First-principles data

compound	method	remark	result
Fm-3m HfO2(110)/I-42d SiO2(100) interface	r²SCAN+rVV10	-	separation work 2.44 J m-2; shortest nearest-neighbor distance across the interface 1.62 angstrom; dipole-induced potential shift at the interface -2.79 eV
Fm-3m GdSb(100)/I41/amd YVO4(110) interface	r²SCAN+rVV10	this method failed a lab check: work of separation	separation work 0.870 J m-2
Fddd TiGe2(010)/R-3m Ba3V2O8(0001) interface	r²SCAN+rVV10	this method failed a lab check: work of separation	separation work 0.311 J m-2
Pm-3m MgAu(111)/P4/nmm PrSF(001) interface	r²SCAN+rVV10	this method failed a lab check: work of separation	separation work 0.953 J m-2
Pm-3m ThTe(111) on P21/c ZrO2(110)	r²SCAN+rVV10	this method failed a lab check: work of separation	separation work 1.96 J m-2
Im-3m W(110)/Fm-3m K2PdCl6(111) interface	r²SCAN+rVV10	this method failed a lab check: work of separation	separation work 1.85 J m-2
P-6m2 WC(10-10)/Pm-3m ScPt3(100) interface, coincidence cell 2	r²SCAN+rVV10	-	separation work 4.94 J m-2; shortest nearest-neighbor distance across the interface 2.18 angstrom; contact potential difference Φ(WC) − Φ(ScPt3) 0.948 eV
Pm-3m ScAl3(100)/R-3m CuAlO2(01-12) interface	r²SCAN+rVV10	this method failed a lab check: work of separation	separation work 1.60 J m-2
Pnma Ir3Si4(100)/P3121 Te(10-10) interface	r²SCAN+rVV10	this method failed a lab check: work of separation	separation work 1.72 J m-2
Immm V3B4(001)/Pm-3m CsPbF3(100) interface	r²SCAN+rVV10	this method failed a lab check: work of separation	separation work 1.49 J m-2
P63/mmc Mg(0001) on P21/c Pd7Se2(100)	r²SCAN+rVV10	-	separation work 2.76 J m-2; shortest nearest-neighbor distance across the interface 2.55 angstrom; contact potential difference Φ(Mg) − Φ(Pd7Se2) -1.29 eV
Fm-3m YP(100) on Fm-3m ScS(100)	r²SCAN+rVV10	-	separation work 0.810 J m-2; shortest nearest-neighbor distance across the interface 2.89 angstrom; contact potential difference Φ(YP) − Φ(ScS) 1.38 eV
F-43m GaAs(110)/F-43m LuNiSb(110) interface	r²SCAN+rVV10	-	separation work 1.37 J m-2; shortest nearest-neighbor distance across the interface 2.36 angstrom; dipole-induced potential shift at the interface 0.77 eV
Fm-3m Pt(100)/Pmc21 AlGaN2(010) [wurtzite (10-10)] interface	r²SCAN+rVV10	this method failed a lab check: work of separation	separation work 3.00 J m-2
Immm RbO(001)/I-42d AgAlSe2(101) interface	r²SCAN+rVV10	-	separation work 0.341 J m-2; shortest nearest-neighbor distance across the interface 3.42 angstrom; dipole-induced potential shift at the interface -3.02 eV
film of Pt(001) on Y2SiO5(−111)	r²SCAN+rVV10	this method failed a lab check: a work of adhesion's change between two substrates	ideal work of separation (W_sep) 1.59 J m-2; interfacial work of adhesion (bounded above by 2γ of the metal) 1.59 J m-2; Young–Dupré contact angle 111 °
Fm-3m GeTe(100)/Fm-3m HfO2(111) interface	r²SCAN+rVV10	-	separation work 0.414 J m-2; shortest nearest-neighbor distance across the interface 1.93 angstrom; dipole-induced potential shift at the interface 0.589 eV
C2/m Ni3Sn4(100) on I4/mmm CaO2(001)	r²SCAN+rVV10	this method failed a lab check: work of separation	separation work 3.02 J m-2
Fm-3m Ni(100)/Fm-3m HfN(100) interface	r²SCAN+rVV10	-	separation work 3.47 J m-2; shortest nearest-neighbor distance across the interface 2.10 angstrom; contact potential difference Φ(Ni) − Φ(HfN) 2.77 eV
Fm-3m Li2Se(111)/P63/mmc Na3P(0001) interface	r²SCAN+rVV10	-	separation work 0.559 J m-2; shortest nearest-neighbor distance across the interface 2.52 angstrom; dipole-induced potential shift at the interface 0.759 eV
P4/nmm BiOI(001) on Fd-3m MgIn2S4(100)	r²SCAN+rVV10	-	separation work 0.18 J m-2; shortest nearest-neighbor distance across the interface 3.47 angstrom; dipole-induced potential shift at the interface -0.28 eV
P41212 SiO2(101)/P-3m1 SnS2(0001) interface	r²SCAN+rVV10	-	separation work 0.875 J m-2; shortest nearest-neighbor distance across the interface 1.62 angstrom; dipole-induced potential shift at the interface 1.86 eV
P-4m2 CdZnTe2(001) [zincblende (100)]/Fm-3m BaO(100) interface	r²SCAN+rVV10	-	separation work 0.78 J m-2; shortest nearest-neighbor distance across the interface 1.91 angstrom; dipole-induced potential shift at the interface 2.52 eV
I4/mcm W2B(001)/P63/mmc MoSe2(0001) interface	r²SCAN+rVV10	this method failed a lab check: work of separation	separation work 1.63 J m-2